DFT results

PBEsol run on CuY2ScN (space group P4/mmm, tetragonal) finished: theoretical band gap = 0.0 eV
r2SCAN run on NaTiSe2 (space group R-3m) finished: Ti 3d partial density of states at the Fermi level per eV per Ti atom = 0.92, Se 4p partial density of states at the Fermi level per eV per Se atom = 0.10
r²SCAN+U run on Mn2InO5 (space group Pbam, orthorhombic) finished: theoretical band gap = 1.4 eV
r²SCAN+U run on La3AcCu2O8 (space group P4mm, tetragonal) finished: net magnetic moment μ = 0.0 Bohr magnetons per atom
PBEsol run on GaAlNAs (space group Pmn21) finished: isotropic aggregate VS = 3.448 km s⁻¹, Debye temperature (elastic) = 458.3 K
r2SCAN run on BaLa2BC2O (space group Cmcm) finished: modulus of rigidity (G) = 36 GPa, Young's modulus (Y) = 95 GPa
r2SCAN run on Co4PdPt5 (space group P4/mmm, tetragonal) finished: stiffness coefficient c11 = 454 GPa, stiffness coefficient c12 = 92.0 GPa, stiffness coefficient c13 = 167 GPa, stiffness coefficient c33 = 316 GPa, stiffness coefficient c44 = 109 GPa, stiffness coefficient c66 = 38.3 GPa
r2SCAN run on Hf4NiCu (space group P4/mmm, tetragonal) finished: principal component of the electric field gradient at the nickel site = -1.84 ×10²¹ V/m², Ni quadrupolar asymmetry parameter ηQ = 0.00, modulus of the nickel nuclear quadrupole coupling e²Qq/h = 7.19 MHz, position of the highest-frequency peak in the nickel NQR spectrum = 3.60 MHz, principal component of the electric field gradient at the copper site = -4.14 ×10²¹ V/m², Cu quadrupolar asymmetry parameter ηQ = 0.00
r²SCAN+rVV10 with HSE06 band edges run on DyPSe3S (space group P-1, triclinic), Pm-for-Dy substitution, growth conditions most conducive to defect formation finished: defect formation energy of the 0 charge state for EF at the valence band edge = -0.04 eV, defect formation energy of the -1 charge state for EF at the valence band edge = 2.38 eV, defect formation energy of the -2 charge state for EF at the valence band edge = 5.08 eV
r2SCAN run on Ni2TiAl (space group Fm-3m, cubic) finished: spin moment per Ni atom = 0.00 Bohr magnetons
r²SCAN with HSE06's shift run on amorphous Al92Zr8 oxide (remark: a learned potential made the glass) finished: theoretical optical gap E_opt from Tauc extrapolation = 5.591 eV, index of refraction at 633 nm = 1.722
r2SCAN run on Ba2Mn3Sb2O2 (space group I4/mmm, tetragonal) finished: Mn–O nearest-neighbor distance = 2.17 Å, Mn–Sb nearest-neighbor distance = 2.73 Å, Ba–O nearest-neighbor distance = 2.77 Å
r²SCAN+rVV10 run on TlSmTe2 (space group R-3m) finished: mean atoms-in-molecules (AIM) basin volume for Tl = 32.0 Å³, mean atoms-in-molecules (AIM) basin volume for Sm = 20.2 Å³, mean atoms-in-molecules (AIM) basin volume for Te = 44.0 Å³
r2SCAN run on SrAu2In2 (space group I4/mmm) finished: gold 5d occupation number per atom = 9.7, band center ε_5d − EF of occupied Au states = -4.77 eV, indium 5s occupation number per atom = 1.3, band center ε_5s − EF of occupied In states = -5.53 eV, indium 5p occupation number per atom = 2.3, band center ε_5p − EF of occupied In states = -3.16 eV
r²SCAN+rVV10 run on Ba2MgGa (space group R3m, rhombohedral) finished: principal component of the electric field gradient at the magnesium site = 2.98 ×10²¹ V/m², Mg quadrupolar asymmetry parameter ηQ = 0.00, modulus of the magnesium nuclear quadrupole coupling e²Qq/h = 14.3 MHz, position of the highest-frequency peak in the magnesium NQR spectrum = 4.30 MHz, principal component of the electric field gradient at the gallium site = 6.05 ×10²¹ V/m², Ga quadrupolar asymmetry parameter ηQ = 0.00
r2SCAN run on TaRhGe (space group F-43m, cubic) finished: average net Bader charge per Ta atom = 1.52 e, average net Bader charge per Rh atom = -1.31 e, average net Bader charge per Ge atom = -0.21 e
r2SCAN run on Sr3Sc2TeO9 (space group P-3m1, trigonal) finished: ΔE_hull = 0.0 meV atom⁻¹, cohesive energy (E_coh) = 5.75 eV atom⁻¹, density = 5.24 g/cc, formation energy E_f calculated with spin–orbit coupling (SOC) = -2.990 eV atom⁻¹
r²SCAN+rVV10 run on CsW2(NO2)F14 (space group P-1, triclinic) finished: bulk modulus = 19 GPa
PBEsol run on SrFe2Ga5 (space group Immm, orthorhombic) finished: DOS near EF (about ±0.2 eV) = 0.737 states/eV per atom, DOS spin polarization near EF = -27.76 %, Hill shear modulus = 35.57 GPa, Hill-averaged Young's modulus = 91.31 GPa, maximum local spin moment = 1.053 Bohr magnetons, νH = 0.283
HSE06 run on Ti4CuZn (space group P4/mmm, tetragonal), (110) surface, slab thickness = 6.2 Å finished: vacuum work function = 4.1 eV
r2SCAN run on MgC2 (space group P42/mnm, tetragonal), +0.8% equibiaxial strain in (001) finished: strong optical absorption onset E_onset at 10 μm⁻¹ = 4.968 eV, R(589 nm) = 13.28 %, index of refraction at 589 nm = 2.147, 589 nm extinction coefficient = 0.000, index of refraction at 193 nm = 2.894, 193 nm extinction coefficient = 1.916
r²SCAN+rVV10 run on NH4Te2·NH3 (space group P1, triclinic) finished: mean atoms-in-molecules (AIM) basin volume for N = 17.4 Å³, mean atoms-in-molecules (AIM) basin volume for H = 3.6 Å³, mean atoms-in-molecules (AIM) basin volume for Te = 44.2 Å³
r²SCAN+U run on K5NpF9 (space group Cmc21, orthorhombic) finished: Np spin moment magnitude (with SOC) = 2.48 Bohr magnetons, net spin magnetisation including spin-orbit coupling = 2.87 μB per formula unit
r2SCAN run on Na3LaTi2Nb2O12 (space group C2, monoclinic) finished: energy spacing of the two uppermost valence bands = 0.14 eV